Crystal & Space group & Method & Unit cell volume [Å³] & Number of atoms in the cell \\
\hline
Cs$_{2}$TeI$_{4}$ & I4/mmm, #139 & HISS & 755.8 & 14 \\